Compound	Space group	Case	Theory	Remark	Result
Cs2In4O7	P-31m	-	DFT (r2SCAN)	-	electron occupation of the 2p subshell per oxygen atom 5.0; centroid of the occupied O 2p PDOS (E_VBM = 0) -1.36 eV
Al3InB4As8	Cm, monoclinic	substitutional S impurity at the As site (site 6 of 8), 1 out of 24	r2SCAN+SOC	-	D(E) averaged from about 0.4 eV below to about 0.4 eV above EF 0.104 states/eV per atom
intermetallic LaLuScCd3	I4/mmm, tetragonal	-	hybrid DFT (HSE06)	-	computed band gap 0.0 eV
Mg2GaCr3S8 (magnesium gallium chromium sulfide)	R-3m, rhombohedral	absolute temperature 300 K	DFT (r2SCAN)	-	phonon thermal conductivity (κph) 11 W/m-K; isotopically pure lattice thermal conductivity 11 W/m-K; lattice thermal conductivity at a grain size of 100 nm 5.0 W/m-K; lattice heat diffusivity 5.6 mm²/s; CV per unit volume 1.92 MJ/(m³ K); heat-capacity-weighted anharmonic phonon linewidth as a percentage of frequency 0.87
Hf6Sn2Si (hafnium tin silicide)	P-62m, hexagonal	-	DFT (r2SCAN)	-	orbital-resolved DOS at EF for Hf 5d (eV⁻¹ per Hf atom) 0.43; orbital-resolved DOS at EF for Sn 5s (eV⁻¹ per Sn atom) 0.004; orbital-resolved DOS at EF for Sn 5p (eV⁻¹ per Sn atom) 0.10; orbital-resolved DOS at EF for Si 3p (eV⁻¹ per Si atom) 0.029
PbAs2Po4	C2/m	-	hybrid DFT (HSE06)	-	computed smallest direct gap 0.35 eV
intermetallic MnFeCo2	Fm-3m, cubic	(331)-oriented surface	DFT (r2SCAN)	-	surface energy γ 2.8 J/m2
W2Ti2S7Se	P3m1	-	rVV10	-	compression modulus 52 GPa
LaTaN3 (lanthanum tantalum nitride)	Imma, orthorhombic	(100)-oriented surface	DFT (r2SCAN)	-	surface energy γ 0.3 J/m2
Mg5PdIn2	I4/mmm	-1% biaxial strain in the (001) plane	DFT-PBEsol	-	volume per atom 20 Å3/atom
Lu2Zr2O7 (lutetium zirconium oxide)	C2/m, monoclinic	(111)-oriented surface	DFT (r2SCAN)	-	surface energy γ 1.0 J/m2
intermetallic RuPt	P-6m2, hexagonal	(11-20)-oriented surface, 8.2 Å thick film	DFT (LDA)	doubtful: it includes the strain energy of another functional's geometry	surface energy γ 2.8 J/m2
intermetallic CdIr2Sn2	P-3m1, trigonal	ε_biax = +2% in the (0001) plane	hybrid DFT (HSE06)	-	lowest Γ-point phonon frequency excluding acoustic modes (imaginary reported as negative) 68.49 1/cm
PdGe2 (palladium germanide)	Fm-3m, cubic	(100)-oriented surface, top layer 2 Ge, then Pd and, on the other side, top layer Pd, then 2 Ge	DFT (r2SCAN)	-	average surface energy of the two slab faces 0.81 J/m2; mean surface stress (fxx + fyy)/2 (tension positive) 0.3 N/m
BiCd2O6P	Cmc21, orthorhombic	-	hybrid DFT (HSE06)	-	computed smallest direct gap 4.21 eV; computed electronic band gap Eg with SOC included 3.96 eV; computed lowest direct bandgap including spin-orbit interaction 4.02 eV
Ba2MgSe3 (barium magnesium selenide)	Pnma, orthorhombic	-	r2SCAN and r2SCAN+rVV10	-	high-frequency dielectric constant 5.01; ionic dielectric constant 6.05; index of refraction 2.24; Δn 0.005; sub-bandgap reflectance 0.146; electronic polarizability volume 25.1 Å³ per formula unit
Na6AgF12 (sodium silver fluoride)	R-3, rhombohedral	-	DFT (r2SCAN)	-	ρλ along the worst axis 583 ×10⁻¹⁶ Ω m²; spin polarisation of the current -25 %
intermetallic Pd3Co2In2	C2/m, monoclinic	ε_biax = -1.5% in the (100) plane	MVS	-	spin polarization around the Fermi energy -57.24 %; highest spin magnetic moment among all atomic sites 1.907 Bohr magnetons
CBr2Se4	Pna21, orthorhombic	+0.75% uniaxial deformation along [010]	DFT (LDA)	-	computed direct band gap 1.519 eV
MgSnO3	I4/mcm	electrons	HSE06+SOC	-	maximum PF/τ at 300 K 2.1 ×10¹⁰ W/(m K² s); maximum PF/τ at 600 K 5.9 ×10¹⁰ W/(m K² s); maximum PF/τ at 900 K 11 ×10¹⁰ W/(m K² s)
Tl2CS3 (thallium(I) trithiocarbonate)	C2/c, monoclinic	-	r2SCAN+rVV10	-	splitting of the top two valence bands 0.01 eV
Y2CdGe2	P4/mbm	-	DFT (r2SCAN)	without LO-TO splitting	highest Γ-point phonon frequency 243 1/cm
U4LuO4S5	I4/mmm, tetragonal	-	DFT (r2SCAN)	-	average interband ε₂ between 800 and 2500 nm 3.7
intermetallic YMg2Ni9	R-3m, rhombohedral	-	DFT (r2SCAN)	-	phonon cutoff frequency 348 1/cm; ⟨ωph⟩ 197 1/cm; ΘD from the first moment of the phonon DOS 378 K; largest phonon DOS gap 0 1/cm; zero-point energy 36.6 meV atom⁻¹; constant-volume specific heat (Cv, 298 K) 0.414 kJ/(kg K)